{"compound": "Fe₅SiAs", "space_group": "P4/mmm", "method": "DFT (PBEsol)", "remark": "another spin order may be lower", "total spin moment per formula unit [μB]": 8.90}